Simulation summary

Q: What does r²SCAN give for ZnCo5Sc6 (Immm, #71)?
A: The Sc-3d N(EF) per eV per Sc atom is 0.44, the Co-3d N(EF) per eV per Co atom is 0.19 and the Zn-3d N(EF) per eV per Zn atom is 0.018.

Task: estimate the r²SCAN+rVV10 result for amorphous Al53Mg47 oxynitride with 9% N (remark: a learned potential made the glass).
Answer: constant-volume specific heat (harmonic approximation, 100 K) 0.258 kJ/(kg K), constant-volume specific heat (harmonic approximation, 150 K) 0.447 kJ/(kg K), constant-volume specific heat (harmonic approximation, 200 K) 0.608 kJ/(kg K), constant-volume specific heat (harmonic approximation, 250 K) 0.736 kJ/(kg K), constant-volume specific heat (harmonic approximation, 300 K) 0.835 kJ/(kg K) and constant-volume specific heat (harmonic approximation, 400 K) 0.968 kJ/(kg K)

Q: What does r²SCAN give for Cu2BaSi2O7 (Pnma, #62)?
A: The mass-specific isochoric heat capacity at 298 K is 0.484 kJ/(kg K).

Task: estimate the r²SCAN+rVV10 result for MgLi2GeBr6 (R3, #146).
Answer: energy above hull (E_hull) 37 meV atom⁻¹, cohesive energy per atom 3.14 eV/atom and calculated density 3.96 g/cm³

Q: What does rVV10 give for RuO2 (Pa-3)?
A: The aggregate shear modulus is 144 GPa, the E_iso is 367 GPa, the isotropic Poisson ratio ν is 0.275, the elastic stiffness c11 is 446 GPa, the elastic stiffness c12 is 185 GPa and the elastic stiffness c13 is 185 GPa.

Q: What does r²SCAN give for Zr2ZnNaF11 (C2/m, #12)?
A: The nearest-neighbour bond length d(Zr–F) is 1.95 Å, the nearest-neighbour bond length d(Zn–F) is 2.01 Å and the nearest-neighbour bond length d(Na–F) is 2.20 Å.

Q: What does r²SCAN give for ErScS3 (Pnma)?
A: The lattice vibrational free energy at 50 K is 38 meV atom⁻¹, the lattice vibrational free energy at 100 K is 34 meV atom⁻¹, the lattice vibrational free energy at 200 K is 18 meV atom⁻¹, the lattice vibrational free energy at 298 K is -8 meV atom⁻¹, the lattice vibrational free energy at 600 K is -131 meV atom⁻¹ and the lattice vibrational free energy at 1000 K is -352 meV atom⁻¹.

Task: estimate the r²SCAN+rVV10 result for NbBiSb2Te6 (P1, #1).
Answer: computed bandgap energy 0.00 eV

Q: What does r²SCAN give for ReV2Si (Ama2, #40)?
A: The N(EF) including spin-orbit coupling is 0.51 per eV per atom.

Q: What does r²SCAN+rVV10 and r²SCAN give for silver indium telluride (Pna21, #33)?
A: The effective e33 along the optimum direction is 0.11 C/m², the longitudinal piezoelectric d constant maximised over direction is 3.1 pC/N, the largest piezoelectric shear constant d is 5.8 pC/N, the absolute value of the hydrostatic piezoelectric modulus dh is 0.8 pC/N, the longitudinal g_max is 30.3 mV m/N and the maximum thickness-mode electromechanical coupling coefficient k_t² is 0.2 %.

Task: estimate the r²SCAN+rVV10 with HSE06 band edges result for P63/mmc MoS2(0001) on a P4/nmm BiOF(001) substrate.
Answer: ΔEv (MoS2 relative to BiOF) 1.78 eV

Task: estimate the PBEsol result for CuNi5Si4 (P4/mmm, #123).
Answer: mean atomic volume 10.9 Å^3/atom

Task: estimate the r²SCAN+rVV10 result for glassy 56.5Al2O3–38.7MgO–4.8Y2O3 (mol%) (remark: a learned potential made the glass).
Answer: mean Born effective charge (BEC) on aluminum atoms 2.68 e, mean Born effective charge (BEC) on magnesium atoms 2.01 e, mean Born effective charge (BEC) on oxygen atoms -1.87 e and mean Born effective charge (BEC) on yttrium atoms 3.51 e

Q: What does HSE06 + SOC give for Mg2Si2As3P (C2, #5)?
A: The undoped electrical conductivity over relaxation time along the best-conducting direction at 900 K is 5.5e-05 ×10¹⁸ per Ω m s, the undoped σ/τ along the second-best conducting axis at 900 K is 5.4e-05 ×10¹⁸ per Ω m s and the intrinsic conductivity per relaxation time σ/τ at 900 K along the least conductive axis is 5.4e-05 ×10¹⁸ per Ω m s.

Task: estimate the PBEsol result for ZnSr2O2Br2 (C2/m, #12) (remark: without LO-TO splitting).
Answer: maximum zone-center phonon frequency (no LO-TO splitting) 687 cm⁻¹

Q: What does optB88-vdW give for BaO3 (Aea2, #41) (at 5 GPa)?
A: The lowest ω_opt(Γ) (< 0 if imaginary) is -31.76 cm⁻¹.

Q: What does r²SCAN give for RePa3Cs2O12 (R-3m, #166)?
A: The electron band mass is 7.70 m_e.

Task: estimate the r²SCAN+rVV10 result for Pbcn V2C(110) grown on R-3 SbI3(10-11) (remark: this method failed a lab check: work of separation).
Answer: ideal work of separation (W_sep) 2.80 J m-2

Task: estimate the PET-MAD-S 1.6 (machine-learned potential) result for InTa4Se4S4 (F-43m, #216).
Answer: longitudinal acoustic velocity (polycrystalline average) 3.484 km s⁻¹, transverse wave speed cT in a polycrystalline solid 1.597 km s⁻¹ and Debye characteristic temperature from elastic data 190.2 K

Q: What does r²SCAN give for Hf6As2S (C2/m, #12)?
A: The modulus of the sulfur nuclear quadrupole coupling e²Qq/h is 2.26 MHz and the highest NQR transition frequency for S is 1.25 MHz.

Q: What does LDA give for BeCaSnSiP4 (I-4) (remark: doubtful: it includes the strain energy of another functional's geometry)?
A: The E_f is -0.25 eV/atom.

Q: What does MS-B86bl give for Al3Mg (I4/mmm, #139) (on the lattice of VAl3)?
A: The DOS near EF (about ±0.2 eV) is 0.337 states/eV per atom and the mean magnitude of the group velocity on the Fermi surface is 12.89 10⁵ m/s.

Task: estimate the HSE06@PBE result for SnZrPb2O6 (Pm, #6) (+1.5% biaxial strain in the (001) plane, other dimensions held).
Answer: computed Eg (direct) 3.603 eV

Q: What does r²SCAN+rVV10 shifted to the HSE06 gap give for CdBiKCl6 (P-31c, #163)?
A: The direct optical absorption onset E_onset at 1 μm⁻¹ is 5.10 eV, the computed absorption onset relative to the band gap is 0.09 eV, the direct optical absorption onset E_onset at 10 μm⁻¹ is 5.21 eV, the optical absorption coefficient for vertical transitions at a wavelength of 589 nm is 0.00 per μm and the ideal solar conversion efficiency of a 0.5 micron thick PV cell without phonon-assisted absorption is 0.0 %.